formula & symmetry & theory & remark & result \\
\hline
Li₂Zn₂InGa₅As₈ & Pmm2, orthorhombic & r2SCAN+rVV10 & - & conventional cell volume 382.3 Å³; number of formula units Z 1; volume per atom 21.24 Å³ \\
hexagonal lanthanum bromide & - & DFT-PBE & - & conventional cell volume (8 atoms) 258.3 Å³ \\
bismuth aluminum oxide (BiAl₃O₆) & R3, rhombohedral & DFT-PBEsol & - & unit cell volume (hexagonal axes) 300.1 Å³; number of formula units Z 3; volume per atom 10.00 Å³ \\
YSc₂Sn intermetallic & Cmcm, orthorhombic & DFT-r2SCAN & - & cell volume V 420.8 Å³; number of atoms in the cell 16 \\
strontium ruthenium lead oxide (Sr₂RuPbO₆) & I4/m, tetragonal & DFT (LDA) & - & unit-cell volume (20 atoms) 264.8 Å³ \\
HfAu & P4/nmm & DFT (LDA) & - & cell volume V 73.32 Å³; number of formula units Z 2 \\
Pb₃Hg₃S₄Te₂ & P3m1, trigonal & r2SCAN+rVV10 & - & unit cell volume 402.4 Å³; number of atoms in the cell 12 \\
mercury manganese silicide (HgMnSi) & F4̄3m, cubic & DFT-PBE & not the ground state & unit-cell volume 245.0 Å³; number of formula units Z 4 \\
wurtz-stannite Cu₂MgSiS₄ & - & optB86b-vdW & - & conventional cell volume 300.0 Å³; number of formula units Z 2; volume per atom 18.75 Å³ \\
ZnSiPBi & Cc, monoclinic & DFT-HSE06 & - & unit-cell volume 384.1 Å³; number of atoms in the cell 16 \\
In4As3Sb & P3m1 & PET-OMat-S (machine-learned potential) & - & unit-cell volume 251.2 Å³; number of formula units Z 1 \\
Co2PdNi2 & I4/mmm & DFT-r2SCAN & - & unit-cell volume (10 atoms) 116.1 Å³; volume per atom 11.61 Å³ \\
sodium & Im3̄m, cubic & DFT (LDA) & - & unit cell volume (2 atoms) 65.90 Å³ \\
Au₂SbTe & Cm, monoclinic & DFT-HSE06 & - & unit cell volume 190.1 Å³; number of formula units Z 2 \\
barium copper fluoride (Ba₂Cu₂F₇) & P1̄, triclinic & DFT-r2SCAN & - & cell volume V (11 atoms) 187.3 Å³ \\
HfZr3S8 & P-43m & DFT-PBEsol & - & unit cell volume 239.1 Å³; number of formula units Z 1; volume per atom 19.93 Å³ \\